Calculations on the (100) surface of In3Ga2Sn2 in C2/m (5.1 Å film) with r2SCAN meta-GGA yield a surface energy γ of 0.37 J/m2. With HSE06 hybrid DFT, we obtain for the (110) surface of cubic Rb3Bi in Fm-3m (12.6 Å film) a surface energy γ of 0.19 J/m2. With r2SCAN meta-GGA, we obtain for the (100) surface of Fe8NiRh3 in P4/mmm a surface energy γ of 2.25 J/m2. Calculations on the (111) surface of L12 AgPt<sub>3</sub> (AgPt3-terminated, with AgPt3 beneath) with r2SCAN meta-GGA yield a surface energy γ of 1.44 J/m2. With r2SCAN meta-GGA, we obtain for the (112) surface of SrAuIn2 in Cmcm a surface energy γ of 0.67 J/m2. Calculations on the (103) surface of Al<sub>4</sub>Cu<sub>9</sub>Sr in I4/mcm with r2SCAN meta-GGA yield a surface energy γ of 1.49 J/m2. Calculations on the (11-20) surface of ScAu2AgGa2 in P-3m1 (4.4 Å film) with DFT-LDA (remark: doubtful: it includes the strain energy of another functional's geometry) yield a surface energy γ of 1.31 J/m2. Calculations on the (010) surface of Al<sub>7</sub>Co<sub>2</sub>Fe<sub>2</sub> in C2/m (7.4 Å thick film) with MS1 (remark: doubtful: it includes the strain energy of another functional's geometry) yield a surface energy γ of 2.08 J/m2. Calculations on the (11-26) surface of NiS<sub>6</sub>Ti<sub>3</sub> in R-3 with r2SCAN meta-GGA yield a surface energy γ of 0.38 J/m2. With r²SCAN+rVV10, we obtain for the (102) surface of BeGeP2 in I-42d a surface energy γ of 1.33 J/m2. Calculations on the (110) surface of Ni<sub>2</sub>PdTh<sub>2</sub> in P4/mbm (spin-unpolarized) with r2SCAN meta-GGA yield a surface energy γ of 1.51 J/m2. With r2SCAN meta-GGA, we obtain for the (11-21) surface of AlAsGe<sub>2</sub>Si<sub>2</sub> in P3m1 (remark: may be polar) a surface energy γ of 1.20 J/m2. Calculations on the (100) surface of Hg<sub>3</sub>S<sub>2</sub>Te in Imm2 with r²SCAN+rVV10 yield a surface energy γ of 0.29 J/m2. Calculations on the (0001) surface of MgNaSe<sub>2</sub>TeY in R3m with r2SCAN meta-GGA (remark: may be polar) yield a surface energy γ of 0.92 J/m2. Calculations on the (11-20) surface of MgLaNi2Ga2 in P-3m1 (6.3 Å film) with r2SCAN meta-GGA yield a surface energy γ of 1.33 J/m2. With DFT (PBEsol), we obtain for the (110) surface of AlCuPtTi in F-43m (6.5 Å thick film) a surface energy γ of 1.88 J/m2. Calculations on the (221) surface of As<sub>2</sub>Ni<sub>4</sub>Sc in P4<sub>2</sub>/mnm (spin-unpolarized) with r2SCAN meta-GGA yield a surface energy γ of 1.50 J/m2. Calculations on the (11-20) surface of Cu<sub>3</sub>SSe<sub>3</sub>Ta in R3m with r2SCAN meta-GGA yield a surface energy γ of 0.60 J/m2. With r²SCAN+rVV10, we obtain for the (10-14) surface of SSb<sub>4</sub>Te<sub>2</sub> in R-3m (remark: perhaps lowered by a distortion) a surface energy γ of 0.49 J/m2. Calculations on the (041) surface of SrAuAl4 in Cmcm with r2SCAN meta-GGA (remark: perhaps lowered by a distortion) yield a surface energy γ of 0.87 J/m2. Calculations on the (111) surface of Ti3Pd7 in C2/m with r2SCAN meta-GGA yield a surface energy γ of 1.99 J/m2. Calculations on the (110) surface of popovite (As<sub>2</sub>Cu<sub>5</sub>O<sub>10</sub>) (CuO-terminated, with O beneath) with r2SCAN meta-GGA yield a surface energy γ of 0.47 J/m2. With r2SCAN meta-GGA, we obtain for the (010) surface of AlTaO4 in Pbcn a surface energy γ of 1.40 J/m2. Calculations on the (100) surface of Nb2Al3 in C2/m (10.4 Å film) with r2SCAN meta-GGA yield a surface energy γ of 1.87 J/m2.